Simulation summary

compound & symmetry & system & theory & remark & electronic specific heat coefficient Cel/T [mJ/(mol K²)] \\
\hline
Ti2CoCu2 & I4/mmm & - & PBEsol+DMFT & - & 17.735 \\
TiWS2Se2 & Cm & - & PBEsol+DMFT & - & 7.320 \\
Hf2Mn3Ga & R-3m & at 20 GPa & PBEsol+DMFT & - & 17.466 \\
V3Se & Pm-3n & in the unit cell of Nb3Se & PBEsol+DMFT & - & 15.692 \\
Cr3Ge & Pm-3n & - & PBEsol+DMFT & - & 9.132 \\
NbInSn & Cmcm & - & PBEsol+DMFT & - & 3.057 \\
Hf4MoSi3C8 & P3m1 & - & PBEsol+DMFT & - & 6.83 \\
Ti2BiAs3 & Fmm2 & - & PBEsol+DMFT & - & 1.596 \\
MoSi5C6 & P3m1 & - & PBEsol+DMFT & - & 4.08 \\
Y2NiAg & Amm2 & in the unit cell of Y2PtAg & PBEsol+DMFT & - & 6.496 \\
CoAl6 & P-1 & - & PBEsol+DMFT & - & 7.448 \\
SrNi & P63/mmc & - & PBEsol+DMFT & doubtful: the k-mesh, or the interpolation on it, may be too coarse & 2.634 \\
Ba4CoNi3Ga8 & Cm & - & PBEsol+DMFT & - & 33.95 \\
MnFe2Pt & R-3m & in the unit cell of MnFe2Ni & PBEsol+DMFT & - & 61.44 \\
CaCuOS & P4/nmm & - & PBEsol+DMFT & - & 4.428 \\
TaTiMn4 & F-43m & - & PBEsol+DMFT & - & 39.474 \\
CsCl-type RhIn & - & -0.5% isotropic strain within the (110) plane & PBEsol+DMFT & - & 4.218 \\
MnGa2SbO8 & Cmmm & - & PBEsol+DMFT & - & 26.65 \\
SrFeSn3 & Fmm2 & - & PBEsol+DMFT & - & 21.140 \\
CoNiSi2 & Pmc21 & - & PBEsol+DMFT & - & 3.808 \\
NbNi2Si2 & I4/mmm & - & PBEsol+DMFT & - & 5.785 \\
HfCoNiSi3 & R3m & - & PBEsol+DMFT & - & 4.956 \\
cobalt (Co) & - & (0001)-oriented slab, slab thickness of about 10 Å & PBEsol+DMFT & - & 11.92 \\
NiAuSnSb & P3m1 & (11-20) face, d_slab = 4.1 Å & PBEsol+DMFT & - & 5.544 \\
HfMo3N4 & Pm-3m & in the unit cell of HfTi3N4 & PBEsol+DMFT & - & 15.792 \\
Hf6VSb2 & P-62m & strained +3.6% in shear between [1-100] and [0001] & PBEsol+DMFT & - & 19.197 \\
ScNb2Al & P4/mmm & - & PBEsol+DMFT & - & 6.212 \\
Ba3Ni & Cmmm & - & PBEsol+DMFT & - & 8.472 \\
kappa-Co3AlC & Pm-3m & - & PBEsol+DMFT & - & 8.275 \\
La2Cu2O5 & Pbam & (100) face, d_slab = 5.4 Å & PBEsol+DMFT & - & 10.584 \\
ZrTi5O3 & P31m & - & PBEsol+DMFT & - & 9.090 \\
zinc-blende cobalt mononitride (CoN) & - & - & PBEsol+DMFT & - & 5.122 \\